Simulation summary

| compound | symmetry | system | theory | remark | result |
|---|---|---|---|---|---|
| Mg₈NiZn₂ | C2/m | - | DFT (r2SCAN) | - | plasma frequency 6.02 eV; square root of the mean-square Fermi velocity 9.23 ×10⁵ m/s; ρλ 13.0 ×10⁻¹⁶ Ω m²; minimum unscreened plasma frequency 5.59 eV; maximum plasma frequency 6.36 eV; resistivity–mean free path product along the best axis 11.5 ×10⁻¹⁶ Ω m² |
| GeNb₂Sb₂Si | P4̄m2 | - | DFT (r2SCAN) | - | rigidity modulus 99.4 GPa; Young's modulus (Y) 240 GPa; transverse contraction ratio 0.21; volumetric mass density 7.85 g/cm3; B 137 GPa; A^U 0.08 |
| Al₅CaY₄ | P4/mmm | - | DFT (r2SCAN) | - | rigidity modulus 36.4 GPa; Young's modulus (Y) 90.4 GPa; transverse contraction ratio 0.24; volumetric mass density 3.71 g/cm3; B 58.7 GPa; A^U 3.8 |
| Cl₆K₂MnNa | I4/m | - | r2SCAN+U+rVV10 | - | in-plane (ab) hole effective mass 4.3 m_e; c-axis hole effective mass 1.8 m_e |
| Zn4BeS5 | I-4m2 | at 300 K | DFT (r2SCAN) | - | median phonon MFP for thermal transport 230 nm; median speed of heat-carrying phonons 3.0 km/s; κ-weighted median phonon relaxation time 66 ps |
| Ca₃N₃Re | Cmcm | (001) facet | DFT (r2SCAN) | - | E_surf 0.9 J m-2 |
| Rb5Li6B11O22 | C2 | - | DFT (r2SCAN) | - | K0 50 GPa |
| HfO₄Zr | Pc | Ga_Hf–Sc_Hf center, ordered alloy structure | hybrid DFT (HSE06) | the host may rearrange around Ga_Hf–Sc_Hf(+1); a lower state of Ga_Hf–Sc_Hf(+1) may be missing; shallow levels aren't counted | highest stable charge state 1 e |
| Si₇Sn | Cm | ε_biax = +1.6% in the (001) plane | hybrid DFT (HSE06) | - | lattice constant a 13.28 Å; b 4.001 Å; c-axis lattice parameter 6.782 Å; volumetric mass density 2.955 g/cm3; average nearest-neighbor distance 2.391 Å; minimum first-shell coordination distance d_min of Sn 2.536 Å |
| FeIr₂Na₃O₉Sc₂ | P6̄m2 | - | DFT (r2SCAN) | - | magnetization allowing for noncollinear spins 0.00 T; net magnetisation per magnetic atom with non-collinear spins allowed 0.00 μ_B |
| Lu₂O₆Sr₃ | I4/mmm | - | DFT (r2SCAN) | - | EFG Vzz (Lu) 35.8 ×10²¹ V/m²; Lu-site field-gradient asymmetry parameter 0.00; abs(CQ) for Lu 3024 MHz; highest nuclear quadrupole resonance frequency of lutetium 648 MHz |
| Au₂La₃Si₄ | C2/m | - | DFT (r2SCAN) | - | K0 95 GPa |
| B₂Na₃NdO₆ | P2₁/c | - | hybrid DFT (HSE06) | - | electronic contribution to the dielectric constant 2.65; optical refractive index 1.63; birefringence δ 0.043; R (below Eg) 0.057; αe 12.5 Å³ per formula unit |
| AuGa₂Ti | Cmcm | - | DFT (r2SCAN) | - | DOS at the Fermi level (SOC included) 0.25 per eV per atom |
| Sc2Rh3In | P-3m1 | - | DFT (r2SCAN) | - | plasma frequency 2.2 eV; root-mean-square Fermi velocity 0.40 ×10⁶ m/s; logarithmic average phonon frequency ω_log 17 meV; Allen–Dynes root-mean-square phonon frequency ω2 21 meV; EPC constant λ × second moment of the phonon energy ⟨ω²⟩ 31 meV²; energy below which phonons contribute 50% of the EPC constant λ 18 meV |
| Zr4CoIr | I422 | - | DFT (r2SCAN) | - | maximum sphere-projected spin moment 0.93 μ_B |
| beta-Ga₂O₃ | C2/m | - | PBE+D3 | - | stiffness matrix element C33 316 GPa; stiffness matrix element C44 48.3 GPa; stiffness matrix element C66 90.1 GPa |
| HfIn3 | I4/mmm | - | DFT (r2SCAN) | - | EFG Vzz (Hf) -5.70 ×10²¹ V/m²; Hf-site field-gradient asymmetry parameter 0.00; abs(CQ) for Hf 464 MHz; highest nuclear quadrupole resonance frequency of hafnium 99.5 MHz |
| InKO₂ | Pna2₁ | - | DFT (r2SCAN) | - | lowest zone-centre optic mode frequency (negative when imaginary) 75.22 cm-1 |
| BaNiO₈Se₂ | R3̄ | - | r2SCAN+U | - | F_vib(50 K) 70 meV/atom; F_vib(100 K) 68 meV/atom; F_vib(200 K) 57 meV/atom; F_vib(298 K) 38 meV/atom; F_vib(600 K) -54 meV/atom; F_vib(1000 K) -230 meV/atom |
| Cd4Te3Se | Pmm2 | holes | r2SCAN + spin-orbit coupling | The undoped crystal's own electrons and holes change the coefficient by 10 μV/K or more up to 10¹⁸ per cm³ at 900 K, and the second set's often at heavier doping and lower temperature too. Those values hang on the gap, and on giving electrons and holes the same relaxation time. r2SCAN usually makes a gap too narrow. HSE06 gives these bands a gap of 1.16 eV | thermopower at 900 K for a doping level of 1e+18 cm⁻³ 545 uV/K; thermopower at 900 K for a doping level of 1e+19 cm⁻³ 432 uV/K; thermopower at 900 K for a doping level of 1e+20 cm⁻³ 244 uV/K; thermopower at 900 K for a doping level of 1e+21 cm⁻³ 89 uV/K |
| marcasite LiO₂ | - | - | DFT (r2SCAN) | - | centroid of the Li-projected phonon DOS 355 cm-1; centroid of the O-projected phonon DOS 409 cm-1 |
| Sr3CoRu2O9 | P-3m1 | - | r2SCAN+U | - | EFG Vzz (Co) 9.55 ×10²¹ V/m²; Co-site field-gradient asymmetry parameter 0.05; abs(CQ) for Co 97.0 MHz; highest nuclear quadrupole resonance frequency of cobalt 20.8 MHz; EFG Vzz (Ru) -0.79 ×10²¹ V/m²; Ru-site field-gradient asymmetry parameter 0.17 |
| half-Heusler HfIrAs | F-43m | - | MACE-MPA-0 (machine-learned potential) | - | K0 183 GPa |
| LaMg2Bi2 | P-3m1 | - | optB86b-vdW | - | magnetization M 0.0 μB per atom |
| CaGe(BO3)2 | R-3 | electrons | r2SCAN + spin-orbit coupling | - | highest power factor normalised by the relaxation time at 300 K 8.7 ×10¹⁰ W/(m K² s); highest power factor normalised by the relaxation time at 600 K 20 ×10¹⁰ W/(m K² s); highest power factor normalised by the relaxation time at 900 K 30 ×10¹⁰ W/(m K² s) |
| La₂MgO₆Zr | R3 | - | optB86b-vdW | doubtful | ΔEf -3.6 eV atom⁻¹ |
| InS₃Sc | P2₁/m | - | r2SCAN+rVV10 | - | mn* at 4° to the bc-plane normal 0.64 m_e; effective mass of electrons along the crystallographic b axis 1.0 m_e; effective mass of electrons at an angle of 4° to the crystallographic c axis 3.2 m_e |
| AgCr₄MnSe₈ | F4̄3m | - | DFT (r2SCAN) | - | F_vib(50 K) 30 meV/atom; F_vib(100 K) 26 meV/atom; F_vib(200 K) 7 meV/atom; F_vib(298 K) -23 meV/atom; F_vib(600 K) -159 meV/atom; F_vib(1000 K) -398 meV/atom |
| AlHf₂Ru₃ | P4/mmm | - | DFT (r2SCAN) | - | Fermi-level DOS projected onto Hf 5d orbitals (per eV per Hf atom) 0.27; Fermi-level DOS projected onto Ru 4d orbitals (per eV per Ru atom) 0.28; Fermi-level DOS projected onto Al 3p orbitals (per eV per Al atom) 0.21 |
| Co₃TiZr₃ | C2/m | - | DFT (r2SCAN) | - | computed E_gap 0.0 eV |
| AgAuO₂ | I4₁22 | - | DFT (r2SCAN) | - | interband imaginary permittivity ε″ at 0.5 eV 22; interband imaginary permittivity ε″ at 0.75 eV 20; interband imaginary permittivity ε″ at 1 eV 19; interband imaginary permittivity ε″ at 1.25 eV 7.3; interband imaginary permittivity ε″ at 1.5 eV 6.7; interband imaginary permittivity ε″ at 2 eV 4.9 |